crystal & space group & functional & result \\
\hline
Bi$_4$La$_5$Sn & I4/m & r2SCAN+rVV10 & partial DOS of La 5d states at E$_F$ per eV and La atom 0.30; partial DOS of La 4f states at E$_F$ per eV and La atom 0.089; partial DOS of Sn 5s states at E$_F$ per eV and Sn atom 0.005; partial DOS of Sn 5p states at E$_F$ per eV and Sn atom 1.59; partial DOS of Bi 6s states at E$_F$ per eV and Bi atom 0.003; partial DOS of Bi 6p states at E$_F$ per eV and Bi atom 0.31 \\
Na$_3$O$_5$Ru & P3$_1$21 & r²SCAN & net spin moment 0.00 μB/atom \\